Computed values

Formula	Symmetry	Case	Functional	Result
VKTe3	C2221	-	PBEsol	density ρ 5.334 g/cm³; ⟨dNN⟩ 2.752 Å; lattice parameter along the a axis 7.434 Å; b-axis length 13.23 Å; lattice parameter c 5.988 Å; mean distance d_avg of the 12 nearest atoms from the K site 3.748 Å
V2Sc2O7	C2/m	opposite spins on successive (110) layers	r2SCAN	density ρ 3.598 g/cm³; ⟨dNN⟩ 1.856 Å